Calculated properties

Crystal & Space group & System & Functional & Remark & Result \\
\hline
CdTa$_{2}$O$_{6}$ & Pmn2$_{1}$, no. 31 & - & r2SCANh & without LO-TO splitting & highest zone-center phonon 950 cm⁻¹ \\
Ni2PdS4 & Imma & start: r²SCAN & G₀W₀@r2SCAN & - & inelastic mean free path of electrons at 5 eV by G0W0 2.2 nm \\
ScAlCr2S6 & R3 & - & r2SCAN meta-GGA & - & electron mass (in the ab plane) 0.95 m_e; electron mass (along c) 1.2 m_e \\
Fe$_{2}$Mo & P6$_{3}$/mmc, no. 194 & - & DFT (PBEsol) & doubtful: the average over energy may be far from the value at the Fermi level itself, and can even change the other way & density of states within about 0.4 eV of the Fermi level 1.230 states/eV per atom \\